Computed values

Within HSE06, interstitial Ti in ZrO2 (space group Pca21) (remark: further charges may be stable) is found to have a transition level ε(1+/0) measured from the VBM of 4.32 eV and a transition level ε(1+/0) measured down from the CBM of 1.18 eV.